First-principles data

Calculations on O₇Sb₂Zn₂ (C2/m, no. 12) with GW (G0W0 from HSE06) yield a calculated VBM–CBM gap of 4.35 eV.

With revPBE, we obtain for β-brass (CuZn) (Pm-3m) a longitudinal elastic wave velocity of 4.28 km s⁻¹, a transverse sound speed cT of 1.97 km s⁻¹ and a Debye characteristic temperature of 242 K. As measured, it has a Debye temperature of 249 K (β' (CsCl type), from Mössbauer recoilless fraction, about 49 at.% Zn, 67Zn Mössbauer recoilless fraction).

With DFT-r2SCAN, we obtain for Cu₂GaSc₃ (P3̄m1, no. 164) a ρ_calc of 5.22 g/cm3, an energy relative to the most stable decomposition products of 7 meV/atom, a cohesive energy of 4.20 eV per atom and a density of states at the Fermi level of 0.68 per eV per atom.

With DFT-r2SCAN, we obtain for Zr5Ir3 (P63/mcm) an electron–phonon coupling constant λ of 0.73, a partial λ of the lowest three phonon branches relative to λ_tot of 18 %, a superconducting critical temperature Tc of 3.8 K, a superconducting critical temperature Tc (anisotropic calculation) of 4.3 K, a superconducting transition temperature from the McMillan formula of 4.1 K and an Allen-Dynes superconducting critical temperature of 4.2 K.

With HSE06+SOC, we obtain for conduction electrons in magnesium arsenate (Mg₃(AsO₄)₂) (P2₁/c, no. 14) a S at carrier concentration 1e+18 cm⁻³ and T = 600 K of -482 uV/K, a S at carrier concentration 1e+19 cm⁻³ and T = 600 K of -286 uV/K and a S at carrier concentration 1e+20 cm⁻³ and T = 600 K of -115 uV/K.

With DFT-r2SCAN, we obtain for CeH₈KN₄ (C2/c, no. 15) an energy above hull (E_hull) of 0.0 meV/atom, a cohesive energy of 3.62 eV per atom and a ρ_calc of 2.43 g/cm3.

Calculations on V2OF5 (P1) with r2SCAN+U yield a linear pressure coefficient of Eg of -73.9 meV/GPa, a calculated volume deformation potential of the band gap aV of 1.67 eV, a d ln μ/d ln V of the magnetic moment μ of 0.10 and a bulk modulus B of 22.6 GPa.

With DFT-r2SCAN, we obtain for ordered In₀.₂₅Ga₀.₅Al₀.₂₅ (P4/mmm, no. 123) a N_5s(EF) of In in states/(eV·In atom) of 0.14, a N_5p(EF) of In in states/(eV·In atom) of 0.28, a N_4s(EF) of Ga in states/(eV·Ga atom) of 0.12, a N_4p(EF) of Ga in states/(eV·Ga atom) of 0.30 and a N_3p(EF) of Al in states/(eV·Al atom) of 0.22.

With DFT-PBEsol, we obtain for Ta2Ti2C3 (R3m) (remark: without LO-TO splitting) a top zone-centre optical mode of 677 1/cm.

With DFT-HSE06, we obtain for Na2Am(CO3)(PO4) (P21/m) a calculated VBM–CBM gap of 3.12 eV.

With DFT-r2SCAN, we obtain for O₆RuSrTe (P312, no. 149) a shear modulus G of 45.4 GPa, a modulus of elasticity in tension of 119 GPa, a Poisson's ratio (μ) of 0.31, a ρ_calc of 5.37 g/cm3, a bulk modulus B of 91.4 GPa and a universal anisotropy factor AU of 1.1.

Calculations on CuF₆Sr₂ (I4/mmm, no. 139) with DFT-r2SCAN yield a mh* (ab plane) of 1.1 mₑ.

Calculations on Ca₃Ni₈Zn (R3m, no. 160) with DFT-r2SCAN yield an incompressibility of 112 GPa.

With DFT-HSE06, we obtain for N on O's site next to Y on Ti's site in anatase TiO2 (I41/amd) (remark: N_O–Y_Ti(+6) may not be converged; the host may rearrange around N_O–Y_Ti(+6); shallow levels aren't counted) a q_max (most positive stable charge) of 6 e.

Calculations on bcc W(100) covered by tetragonal V₈N(100) with r2SCAN+rVV10 yield a work of separation of 6.30 J/m² and a minimum interfacial distance of 2.49 angstrom.

Calculations on Br₆MgPuRb (P3̄1c, no. 163) with r2SCAN+U yield an avg. Bader vol. (Rb) of 30.4 Å^3, an avg. Bader vol. (Mg) of 6.0 Å^3, an avg. Bader vol. (Pu) of 21.7 Å^3 and an avg. Bader vol. (Br) of 42.5 Å^3.

With r2SCAN+SOC, we obtain for Ba6La2Al4O15 (P2/c) a valence-band spin splitting of 0.00 meV, a spin-splitting parameter α of the valence band of 0.00 eV Å, a conduction-electron spin splitting of 0.00 meV and a coefficient α of the linear-in-k spin splitting in the conduction band of 0.00 eV Å.

Calculations on RbBiGeS4 (P21/c) with r2SCAN+rVV10 yield a Rb 4p PDOS per atom integrated over occupied states of 6.0, a centroid of the occupied Rb 4p PDOS (E_VBM = 0) of -9.98 eV, a Bi 6s PDOS per atom integrated over occupied states of 2.0, a centroid of the occupied Bi 6s PDOS (E_VBM = 0) of -9.53 eV, a Bi 6p PDOS per atom integrated over occupied states of 2.1 and a Ge 4s PDOS per atom integrated over occupied states of 1.2.

Calculations on FrCuGaF6 (Imma) with DFT-HSE06 yield a calculated smallest valence-to-conduction band separation at the same k-point of 4.58 eV and a calculated SOC-corrected band gap of 4.52 eV.

Calculations on MgZnHg4Se4Te2 (Cm) (at 4 GPa) with DFT-PBEsol yield a mean atomic volume of 27.0 A^3/atom.

With DFT-r2SCAN, we obtain for CaFeLiN₂ (P2₁/c, no. 14) a maximum local magnetic moment of 3.11 μB, a net magnetization of 0.00 T and an energy change from FM to the most stable non-FM ordering of -625 meV per magnetic atom.

With r2SCAN+U+rVV10, we obtain for Ti7Br16 (P21/c) an energy above hull (E_hull) of 13 meV/atom and a ρ_calc of 4.26 g/cm3. In experiments on Ti7Br16 (orthorhombic, Pnnm), the density is 4.63 g/cm³ (single crystal).

With HISS, we obtain for NaRb₅S₂Te (P4/mmm, no. 123) a C44 of 2.19 GPa, a maximum phonon frequency at Γ (simulation cell) of 326.9 1/cm, a Poisson's ratio (Hill) of 0.341, a vL (polycrystal) of 2.851 km s⁻¹, a transverse sound velocity vt of the polycrystalline aggregate of 1.402 km s⁻¹ and a Debye temperature (elastic) of 127.7 K.

Calculations on La_Ba in BaO₁₀Sc₂Si₃ (P2₁/m, no. 11) with r2SCAN with HSE06 band edges yield an emission bandwidth at 300 K for hole capture by a center of charge 0 of 0.67 eV.

Calculations on tin monosulfide (SnS) (Cmcm, no. 63) with r2SCAN+SOC (remark: The undoped crystal's own electrons and holes change the coefficient by 10 μV/K or more up to 10¹⁹ per cm³ at 900 K, and the second set's often at heavier doping and lower temperature too. Those values hang on the gap, and on giving electrons and holes the same relaxation time. r2SCAN usually makes a gap too narrow. HSE06 gives these bands a gap of 1.31 eV) yield an intrinsic σ/τ at 600 K of 0.0013 ×10¹⁸ per Ω m s and an intrinsic σ/τ at 900 K of 0.043 ×10¹⁸ per Ω m s.

Calculations on Ag₂GeHgSe₂Te₂ (C2, no. 5) with r2SCAN+SOC (remark: The undoped crystal's own electrons and holes change the coefficient by 10 μV/K or more up to 10¹⁸ per cm³ at 300 K, up to 10¹⁹ at 600 K and up to 10²⁰ at 900 K, and the second set's often at heavier doping and lower temperature too. Those values, of which some even have their sign reversed, hang on the gap, and on giving electrons and holes the same relaxation time. r2SCAN usually makes a gap too narrow. HSE06 gives these bands a gap of 0.46 eV) yield an intrinsic Seebeck coefficient along the direction of highest electrical conductivity at 300 K of -114 uV/K, an intrinsic Seebeck coefficient along the direction of highest electrical conductivity at 600 K of -83 uV/K, an intrinsic Seebeck coefficient along the direction of highest electrical conductivity at 900 K of -81 uV/K, a thermopower S at 300 K (undoped, direction of second-highest electrical conductivity) of -198 uV/K, a thermopower S at 600 K (undoped, direction of second-highest electrical conductivity) of -121 uV/K and a thermopower S at 900 K (undoped, direction of second-highest electrical conductivity) of -116 uV/K.

Calculations on W2MoVO8 (Cmmm) with DFT-r2SCAN yield a largest atomic spin magnetic moment of 1.584 μB.

With DFT-r2SCAN, we obtain for CsLaO₃Pd (C2/m, no. 12) a Cs 5p PDOS per atom integrated over occupied states of 5.9, a centroid of the occupied Cs 5p PDOS (E_VBM = 0) of -8.46 eV, a La 5d PDOS per atom integrated over occupied states of 1.2, a centroid of the occupied La 5d PDOS (E_VBM = 0) of -3.13 eV, a La 4f PDOS per atom integrated over occupied states of 0.2 and a centroid of the occupied La 4f PDOS (E_VBM = 0) of -2.06 eV.

With DFT-r2SCAN, we obtain for Mo2Cr (Cmcm) an elastic tensor component C11 of 418 GPa, an elastic tensor component C12 of 91.4 GPa, an elastic tensor component C13 of 105 GPa, an elastic tensor component C22 of 350 GPa, an elastic tensor component C23 of 179 GPa and an elastic tensor component C33 of 372 GPa.

With DFT-r2SCAN, we obtain for Nb₂S₅ (Fdd2, no. 43) (remark: doubtful: this method may have relaxed the cell to another structure than the given one) a lowest zone-centre optic mode frequency (negative when imaginary) of -67.02 1/cm and a mean high-frequency relative permittivity of 4.937.

Calculations on BeCdSn2P4 (I-4) with full matrix elements in PBEsol, on HSE06's bands yield a mobility of holes computed using the full matrix elements of 360 cm²/(V s).

With DFT-r2SCAN, we obtain for Ca₅GeZn₄ (P4/mmm, no. 123) a hyperbolic bandwidth of 0.00 eV and an average interband dielectric loss factor ε″ over the 800–2500 nm band of 20.